Simulation summary

Ru2ScTa in Pmma by DFT-r2SCAN → Sc 3d contribution to N(EF) in states per eV per Sc atom 0.13, Ta 5d contribution to N(EF) in states per eV per Ta atom 0.29, Ru 4d contribution to N(EF) in states per eV per Ru atom 0.15
AlMg2Zr in P4/mmm by DFT-r2SCAN → first-neighbor distance r(Mg–Mg) 2.97 Å, nearest-neighbour bond length d(Zr–Al) 2.97 Å
O12P3TaTi in R3c by DFT-r2SCAN → average vibrational frequency of the titanium atoms 331 cm-1, average vibrational frequency of the tantalum atoms 189 cm-1, average vibrational frequency of the phosphorus atoms 653 cm-1, average vibrational frequency of the oxygen atoms 512 cm-1
CaOF in C2/m by DFT-r2SCAN → modulus of rigidity (Hill average) 44.96 GPa, VRH Young's modulus 116.4 GPa, νH 0.294, isotropic aggregate VP 6.964 km s⁻¹, polycrystalline shear wave velocity 3.758 km s⁻¹
P3Re in Pnma by r2SCAN+SOC (remark: The undoped crystal's own electrons and holes change the coefficient by 10 μV/K or more up to 10¹⁸ per cm³ at 300 K, up to 10²⁰ at 600 K and up to 10²⁰ at 900 K, and the second set's often at heavier doping and lower temperature too. Those values, of which some even have their sign reversed, hang on the gap, and on giving electrons and holes the same relaxation time. r2SCAN usually makes a gap too narrow) → a-axis Seebeck coefficient αa (undoped, T = 900 K) -1 μV K⁻¹, Seebeck coefficient along b at zero doping and T = 600 K -180 μV K⁻¹, Seebeck coefficient along b at zero doping and T = 900 K -154 μV K⁻¹
LuO3V in Pnma by HSE06, on the structure from r2SCAN+U, of the electrons alone, at long wavelengths → Δn 0.055, RI 2.169
PdSrTl2 in Cmcm by DFT-r2SCAN → unsigned quadrupole coupling constant (QCC) of Pd 79.1 MHz, highest Pd NQR frequency 23.7 MHz, Vzz(Tl) 14.7 ×10²¹ V/m², ηQ(Tl) 0.65
silver subfluoride (Ag2F), Ir as a dilute alloying solute by DFT-r2SCAN (remark: it replaces Ag) → enthalpy of solution at saturation 2.46 eV, relaxation volume ΔV_rel -1.2 Å³ per solute atom, magnetic moment of the solute atom 0.9 μ_B
Sb4Te3 in R-3m, Cu as a dilute alloying solute by r2SCAN+rVV10 (remark: it replaces Sb; with a chemical potential of 0.0 eV for the replaced atom) → heat of solution ΔH_sol from the pure element 0.14 eV
YZn3/Si(110) Schottky junction by r2SCAN with HSE06 band edges (remark: this method failed its lab check) → φBn 0.36 eV, φBp 0.76 eV
Ga3Hf5 in P63/mcm by DFT-r2SCAN → shear elastic modulus 80.9 GPa, E 201 GPa, Poisson's ratio 0.24, ρ 11.7 g/cm³, bulk modulus −V(∂P/∂V) 128 GPa, elastic anisotropy index Aᵁ 0.06
Zr3Pt3Sb4 in I-43d, compare: mixture by RPBE against the same mixture → RPBE reaction energy for formation from the competing phases 62 meV/atom
C6H5BF2O2 in P21/c by r2SCAN+rVV10 → Vzz(B) 2.98 ×10²¹ V/m², ηQ(B) 0.31, unsigned quadrupole coupling constant (QCC) of B 2.92 MHz, highest B NQR frequency 1.49 MHz
AgAu3Sb4Sr2 in P-4m2 by r2SCAN+rVV10 → interband ε2 averaged over 800–2500 nm 17
Rb2CmBr6 in P-3m1 by DFT-HSE06 → computed single-spin-channel band gap 5.30 eV
Pb2O3 in P21/c, (100) surface by DFT-r2SCAN → surface energy per unit area 0.41 J m-2
RbPbTmBr6 in P312 by r2SCAN+rVV10 shifted to the HSE06 gap → long-wavelength index of refraction 1.86, high-frequency dielectric constant ε∞ 3.45, refractive index at 589 nm 1.91, static electronic birefringence 0.048, refractive-index anisotropy at 589 nm 0.057, Abbe number 22
CaLa2Se4 in P2/m by r2SCAN+rVV10 (remark: without LO-TO splitting) → highest optical phonon frequency at Γ 208 cm-1
Na7O6P in Pna21 by DFT-r2SCAN → bulk elastic modulus 50 GPa
AlLaN2(210) surface in Pna21 by DFT-r2SCAN → surface energy per unit area 1.14 J m-2
nickel(III) sulfide in R-3c by DFT-r2SCAN → unsigned quadrupole coupling constant (QCC) of S 13.1 MHz, highest S NQR frequency 6.54 MHz
I-42d CdSiAs2(110)/I-42d ZnSnP2(110) interface by r2SCAN+rVV10 (remark: not checked against measurements) → VBO (CdSiAs2 relative to ZnSnP2) 0.09 eV, CBO (CdSiAs2 relative to ZnSnP2) -0.09 eV
La2MnPt3Sb4 in P-4m2 by DFT-r2SCAN → ΔEf -0.90 eV atom⁻¹
Cr2S3Se in P3m1, +1% (0001) biaxial strain, out-of-plane dimension fixed by r2SCAN+D3(BJ) → mean nearest-neighbor separation 2.310 Å, minimum distance from Cr to its nearest neighbors 2.284 Å, distance from chromium to the furthest atom in its first coordination sphere 2.402 Å
Ag2GeTe3 in Cc by r2SCAN+rVV10 → bulk elastic modulus 35 GPa
S3ScTh in Cmcm by DFT-r2SCAN → ratio of the two largest principal plasma energies (smaller/larger) 0.50, fraction of incident solar radiation absorbed by a flat surface 70 %, negative of the ratio of the real to the imaginary part of the permittivity at 1064 nm 0.09, R at 1064 nm 44 %, reflectance difference between polarizations at 1064 nm 29 points
AgCuF6Rb in C2 by DFT-r2SCAN → nearest-neighbour bond length d(Cu–F) 1.85 Å, nearest-neighbour bond length d(Ag–F) 2.12 Å, nearest-neighbour bond length d(Rb–F) 2.77 Å
AgCaSb in F-43m by PET-OMAD-S (machine-learned potential) → modulus of rigidity (Hill average) 27.94 GPa, VRH Young's modulus 70.86 GPa, elastic stiffness constant C11 79.50 GPa, elastic stiffness constant C12 36.65 GPa, elastic stiffness constant C44 33.37 GPa, νH 0.268
AsBi2PTi4 in P2/m by DFT-PBEsol → ΔEf -0.66 eV atom⁻¹
AlAs3Ga3P in Pmm2, biaxial ε∥ = +1%, (001) plane by DFT-PBEsol → V/N 22.3 Å^3/atom
HgNa2S3SeSn in P1 by SevenNet-0 (machine-learned potential) → bulk elastic modulus 26 GPa
SrMgH4 in Cmc21 by DFT-r2SCAN (remark: signs depend on the cell's orientation) → electronic contribution to the Pockels coefficient r33 -1.10 pm/V, electronic contribution to the Pockels coefficient r42 -0.08 pm/V, electronic contribution to the Pockels coefficient r13 0.03 pm/V, electronic contribution to the Pockels coefficient r23 -0.08 pm/V, electronic contribution to the Pockels coefficient r51 0.03 pm/V